DFT results

With r²SCAN+U+rVV10, we obtain for K2LiMnCl6 [P-3m1] a net magnetization of 0.20 T and a spin polarization of the density of states at the Fermi level of 100 %.
Calculations on monoclinic EuI2 (300 K) with r²SCAN+rVV10 yield a phonon thermal conductivity along the a axis of 0.56 W/(m·K), a κL along b of 0.84 W/(m·K) and a c-axis lattice thermal conductivity of 0.63 W/(m·K).
With r2SCAN, we obtain for Be on Ga's site next to Be on Ga's site in β-Ga2O3 [C2/m] (remark: the host may rearrange around Be_Ga–Be_Ga(+1)) a binding energy of the complex for (Be_Ga–Be_Ga) (q = +1) from Be_Ga (q = 0) + Be_Ga (q = +1) (energy released on pairing) of 0.26 eV.
Calculations on Sn on In's site next to W on In's site in InGaZnO4 [P2/m] (an ordered alloy) with HSE06 (remark: at or just beyond a band edge in HSE06) yield a (+2/+1) CTL above the VBM of 2.99 eV and a (+2/+1) CTL below the CBM of 0.00 eV.
With r2SCAN, we obtain for LaRhP2 [R-3m] a lanthanum electric field gradient (Vzz) of 5.00 ×10²¹ V/m², a (Vxx − Vyy)/Vzz at the La site of 0.00, an abs(CQ) for La of 24.9 MHz, a position of the highest-frequency peak in the lanthanum NQR spectrum of 5.34 MHz, a rhodium electric field gradient (Vzz) of -0.86 ×10²¹ V/m² and a (Vxx − Vyy)/Vzz at the Rh site of 0.00.
With r2SCAN, we obtain for Ni8GeSi7 [P-1] a mass of Al taken up in step 1 relative to initial sample mass of 3.7 %.
With r2SCAN, we obtain for MnRhPdPt [Pmmm] a ρ × λ (worst axis) of 8.23 ×10⁻¹⁶ Ω m².
With r2SCAN, we obtain for Li3In3Ga2Nb4O8 [P-3] a theoretical density of 6.34 g cm⁻³, an E_coh of 5.27 eV/atom and a DOS(EF) of 0.10 per eV per atom.
With r²SCAN+rVV10, we obtain for C12H6MnN2O4 [C2/c] a calculated smallest direct gap of 1.31 eV.
With r²SCAN shifted to the HSE06 gap, we obtain for Sr6MgRu2O12 [C2/m] a refractive index along c* at a wavelength of 589 nm of 2.30, a refractive index for 589 nm light polarised parallel to the b-axis of 2.55 and a n (E ∥ a, λ = 589 nm) of 2.58.
Calculations on LaAsSe [I4/mmm] with r²SCAN+rVV10 yield a lanthanum electric field gradient (Vzz) of 4.85 ×10²¹ V/m², a (Vxx − Vyy)/Vzz at the La site of 0.00, an abs(CQ) for La of 24.2 MHz, a position of the highest-frequency peak in the lanthanum NQR spectrum of 5.18 MHz, an arsenic electric field gradient (Vzz) of -38.1 ×10²¹ V/m² and a (Vxx − Vyy)/Vzz at the As site of 0.22.
With r²SCAN+rVV10, we obtain for cubic ZrCoBi(110) on top of tetragonal CuGaS2(110) an ideal work of separation (W_sep) of 1.48 J m⁻², a d_min (film–substrate) of 2.16 Å and an interface dipole potential step ΔV of -1.09 eV.
With r2SCAN, we obtain for SrS2O7 [P-1] a conduction-band effective mass of 0.64 m_0.
Calculations on BaGd2ZnO5 [Pnma] with r2SCAN yield a phonon cutoff frequency of 599 1/cm, a DOS-weighted average phonon frequency ωav of 263 1/cm, a Debye temperature θD from the average phonon frequency of 505 K, a maximum phonon gap width Δω_max of 0 1/cm, a zero-point energy of 49.0 meV/atom and a cv at 298 K of 0.321 J g⁻¹ K⁻¹.
With r²SCAN+U, we obtain for YTiSi2O7 [C2] (600 K) a third-order force as a percentage of the second-order force for classical thermal displacements of 19, a percent of heat-carrying phonon scattering due to four-phonon processes of 10 and a percentage of κ_lat carried by phonon coherences of 16.
With r2SCAN, we obtain for MnRh2Ga4 [P4/mmm] a net magnetization of 0.00 μB/atom.
With r2SCAN, we obtain for CaV2TeO8 [C2/m] an elastic shear modulus of 32.1 GPa, a Young's modulus of elasticity of 81.7 GPa, a ν of 0.27, a theoretical density of 3.72 g cm⁻³, a bulk modulus B of 51.7 GPa and a universal anisotropy of 1.1.
With r²SCAN shifted to the HSE06 gap, we obtain for auerbakhite (Tl2MnAs2S5) a RI (long-wavelength limit) of 2.64, an ε∞ of 7.00, a refractive index at 589 nm of 2.90, a long-wavelength refractive-index anisotropy of 0.166, an optical anisotropy Δn (589 nm) of 0.194 and a direct-transition absorption onset at α = 1 × 10⁴ cm⁻¹ of 2.59 eV.
Calculations on the (11-23) surface of Ba2CaB2N4 [R-3m] with r²SCAN+rVV10 (remark: may be polar) yield a surface energy per unit area of 1.20 J m⁻².
Calculations on t-HfO2 with r2SCAN yield a theoretical density of 10.50 g cm⁻³, an energy relative to competing phases of 48 meV/atom and an E_coh of 7.77 eV/atom. Experimentally, HfO2 (phase not stated) has a density of 10.2 g/cm³ and a cohesive energy of 7.98 eV per atom (atomization enthalpy at 298 K, from measured heats, thermochemical cycle).
With r2SCAN, we obtain for Ac2Hg3O6 [C2/m] an energy above the convex hull of 0.0 meV/atom, an E_coh of 4.24 eV/atom, a theoretical density of 9.08 g cm⁻³ and a formation energy with SOC of -1.938 eV/atom.
With r2SCAN, we obtain for LaNiRhGaAs [P4/nmm] a formation enthalpy of -0.91 eV/atom.
With r²SCAN shifted to the HSE06 gap, we obtain for K6MgO4 [P6_3mc] a RI (long-wavelength limit) of 1.69, an ε∞ of 2.84, a refractive index at 589 nm of 1.73, a long-wavelength refractive-index anisotropy of 0.002, an optical anisotropy Δn (589 nm) of 0.002 and an Abbe no. of 20.
With r2SCAN, we obtain for Sr2CuGe2O7 [P-42_1m] a net magnetization of 0.00 μB/atom.
Calculations on MgMnSnCl6 [P-31c] with r²SCAN+U+rVV10 yield an electron density-of-states effective mass of 2.0 m_0, an effective density of states in the conduction band at room temperature of 7e+19 cm⁻³, a gap to the next-higher conduction band in the same spin channel of 0.10 eV, a hole effective mass mp* of 1.1 m_0, a density of states effective mass of holes of 1.7 m_0 and an effective valence band density of states (300 K) of 5.5e+19 cm⁻³.
Calculations on the Ga5As3Te3 (100) surface [Pmm2] with r²SCAN+rVV10 yield a surface energy per unit area of 0.63 J m⁻².
Calculations on NH4At [Imm2] with r²SCAN+D3(BJ)-ATM (remark: without LO-TO splitting) yield a highest Γ-point phonon frequency of 3418 1/cm.
With r²SCAN+rVV10 with HSE06 band edges, we obtain for cubic BeTe(110)/tetragonal ZnSnP2(110), coincidence cell 3 (remark: this method missed its lab check) a barrier height for holes going from BeTe to ZnSnP2 of -0.03 eV and a barrier height for electrons going from ZnSnP2 to BeTe of 0.64 eV.
With PBEsol, we obtain for Mg3Au2Zn [Cmmm] a lowest optical phonon frequency at Γ (imaginary shown as negative) of -26.77 1/cm.
Calculations on PdAuF5 [P-1] with r2SCAN yield an E_coh of 2.98 eV/atom, a theoretical density of 6.26 g cm⁻³ and a formation energy with SOC of -1.298 eV/atom.
Calculations on Sc5Ir4Pd [P4/mmm] with r2SCAN yield a formation enthalpy of -1.12 eV/atom.
Calculations on γ-Y2Si2O7 with r2SCAN yield a lowest optical phonon frequency at Γ (imaginary shown as negative) of 67.88 1/cm, an average ε∞ of 3.088 and a zero-frequency electronic refractive index (directional average) of 1.757. In the lab, Y2Si2O7 (phase not stated) shows a refractive index of 1.738 (at 589 nm, middle principal value).